| crystal | space group | method | result |
|---|---|---|---|
| LaSnOS2 | P4/nmm | DFT (r2SCAN) | first-neighbor distance r(La–O) 2.36 angstrom; first-neighbor distance r(Sn–S) 2.42 angstrom |
| Tl3LaEr2Te6 | C2/m | r2SCAN+rVV10 | first-neighbor distance r(Er–Te) 3.06 angstrom; first-neighbor distance r(La–Te) 3.19 angstrom; first-neighbor distance r(Tl–Te) 3.38 angstrom |
| La4SiSeS2 | P2/m | r2SCAN+rVV10 | first-neighbor distance r(La–S) 2.97 angstrom; first-neighbor distance r(La–Si) 2.99 angstrom; first-neighbor distance r(La–Se) 3.05 angstrom |
| KMgScS3 | P2_1/m | r2SCAN+rVV10 | first-neighbor distance r(Mg–S) 2.36 angstrom; first-neighbor distance r(Sc–S) 2.49 angstrom; first-neighbor distance r(K–S) 3.16 angstrom |
| Na3SrNp2S6 | C2/m | DFT (r2SCAN) | first-neighbor distance r(Np–S) 2.69 angstrom; first-neighbor distance r(Na–S) 2.87 angstrom; first-neighbor distance r(Sr–S) 2.94 angstrom |
| LaCuSb2 | P4/nmm | r2SCAN+rVV10 | first-neighbor distance r(Cu–Sb) 2.65 angstrom; first-neighbor distance r(Sb–Sb) 3.09 angstrom; first-neighbor distance r(La–Sb) 3.28 angstrom |
| Ca3Fe2Re2O12 | P1 | r2SCAN+U | first-neighbor distance r(Re–O) 1.81 angstrom; first-neighbor distance r(Fe–O) 2.00 angstrom; first-neighbor distance r(Ca–O) 2.31 angstrom |
| LaPtSi2 | Cmcm | DFT (r2SCAN) | first-neighbor distance r(Pt–Si) 2.44 angstrom; first-neighbor distance r(La–Si) 3.23 angstrom |